{"formula": "trigonal Mg2 Sb2 Te5", "sg": "#164", "xc": "DFT (r2SCAN)", "cell volume [Å³]": 278.3, "number of formula units Z": 1}
{"formula": "CsTiOF3", "sg": "Pmmm", "xc": "r2SCAN+rVV10", "cell volume (Z = 1) [Å³]": 96.12}
{"formula": "monoclinic Al2 N1 P1 Ti6", "sg": "#12", "xc": "SevenNet-0 (machine-learned potential)", "cell volume (20 atoms) [Å³]": 312.4, "volume per atom [Å³]": 15.62}
{"formula": "rhombohedral As3 Ba2 La5 S4", "sg": "#166", "xc": "DFT (r2SCAN)", "cell volume (hexagonal axes, Z = 3) [Å³]": 1231, "volume per atom [Å³]": 29.30}
{"formula": "Ti4NbVSi4", "sg": "P4/m", "xc": "PET-OMat-S (machine-learned potential)", "cell volume [Å³]": 151.2, "number of atoms in the cell": 10, "volume per atom [Å³]": 15.12}
{"formula": "KFe(HPO3)2", "sg": "P63mc", "xc": "r2SCAN+U", "cell volume [Å³]": 301.7, "number of formula units Z": 2}
{"formula": "monoclinic Al5 Co2 Ru3", "sg": "#10", "xc": "DFT (PBEsol)", "cell volume (Z = 1) [Å³]": 124.9}
{"formula": "monoclinic C3 Ge1 Si3 Sn1", "sg": "#8", "xc": "DFT (PBEsol)", "cell volume [Å³]": 220.1, "number of atoms in the cell": 16}
{"formula": "cubic Si1 Ta1", "sg": "#225", "xc": "PET-OMat-S (machine-learned potential)", "cell volume [Å³]": 136.9, "number of atoms in the cell": 8}
{"formula": "rhombohedral Pt1 S1 Se1", "sg": "#160", "xc": "r2SCAN+D4", "cell volume (hexagonal axes) [Å³]": 191.6, "number of formula units Z": 3, "volume per atom [Å³]": 21.29}
{"formula": "trigonal Mn1 S6 Ti2", "sg": "#164", "xc": "DFT (r2SCAN)", "cell volume (9 atoms) [Å³]": 179.1}
{"formula": "triclinic C2H3N2S2", "sg": "#1", "xc": "r2SCAN+D3", "cell volume [Å³]": 252.2, "number of formula units Z": 2}
{"formula": "delta-TaNO", "xc": "DFT (r2SCAN)", "cell volume (Z = 4) [Å³]": 156.9}
{"formula": "cubic Au1 Cu1 La1 Mg1", "sg": "#216", "xc": "DFT (r2SCAN)", "cell volume [Å³]": 348.8, "number of formula units Z": 4}
{"formula": "cubic Al1 Co4 Fe4 Mn1 Si3 Ti3", "sg": "#225", "xc": "DFT (r2SCAN)", "cell volume [Å³]": 1463, "number of atoms in the cell": 128}
{"formula": "monoclinic Cl6 Pb1 Sn2", "sg": "#14", "xc": "r2SCAN+rVV10", "cell volume (18 atoms) [Å³]": 488.3}
{"formula": "CsLaO2", "sg": "R-3m", "xc": "DFT (r2SCAN)", "cell volume (hexagonal axes) [Å³]": 254.8, "number of atoms in the cell": 12, "volume per atom [Å³]": 21.23}
{"formula": "Eu3Ga2As4", "sg": "C2/c", "xc": "r2SCAN+rVV10", "cell volume (36 atoms) [Å³]": 909.0, "volume per atom [Å³]": 25.25}
{"formula": "hexagonal Ca3 Si1 Te1", "sg": "#187", "xc": "DFT (r2SCAN)", "cell volume (Z = 1) [Å³]": 151.3}
{"formula": "tetragonal Ag1 Pd2 Zr1", "sg": "#139", "xc": "DFT (r2SCAN)", "cell volume [Å³]": 133.5, "number of atoms in the cell": 8, "volume per atom [Å³]": 16.69}
{"formula": "Fr3RbK2Bi2", "sg": "P3m1", "xc": "DFT (PBEsol)", "cell volume (8 atoms) [Å³]": 413.7, "volume per atom [Å³]": 51.72}
{"formula": "orthorhombic B2 Ni5 O10 Si1", "sg": "#62", "xc": "r2SCAN+U", "cell volume (72 atoms) [Å³]": 645.1}
{"formula": "tetragonal F6 Fr2 Ge1 Rn1", "sg": "#139", "xc": "r2SCAN+rVV10", "cell volume (20 atoms) [Å³]": 458.4}
{"formula": "monoclinic Al1 As2 Ga2 In3 P4", "sg": "#5", "xc": "PET-OMAD-S (machine-learned potential)", "cell volume (Z = 2) [Å³]": 564.8}